Calculations on indium gallium selenide (InGaSe2) [Imma] with PET-OMat-S (machine-learned potential) yield a cell volume V of 769.6 Å³, a number of formula units Z of 8 and a volume per atom of 24.05 Å³.
With r2SCAN+rVV10, we obtain for Ba4 Cs3 K3 O12 Ta2 [F222] a cell volume V of 1789 Å³ and a number of formula units Z of 4.
Calculations on WTiO4 [Cmmm] with DFT-PBE yield a cell volume V (12 atoms) of 132.8 Å³.
With MACE-MPA-0 (machine-learned potential), we obtain for La2SmAg intermetallic [I4/mmm] (remark: not the ground state) a cell volume V of 502.6 Å³, a number of atoms in the cell of 16 and a volume per atom of 31.41 Å³.
Calculations on hafnium germanide (Hf2Ge) [I4/mcm] with DFT-r2SCAN yield a cell volume V of 230.4 Å³ and a number of atoms in the cell of 12.
Calculations on scandium indium aluminum nitride (Sc2In2AlN5) [R-3m] with DFT-r2SCAN yield a cell volume V (hexagonal axes) of 337.6 Å³ and a number of formula units Z of 3.
Calculations on tantalum(V) oxide [C2/m] with optB88-vdW yield a cell volume V (14 atoms) of 187.2 Å³.
Calculations on gallium indium aluminum nitride (GaIn3AlN5) [Imm2] with DFT-PBEsol yield a cell volume V of 270.1 Å³, a number of formula units Z of 2 and a volume per atom of 13.50 Å³.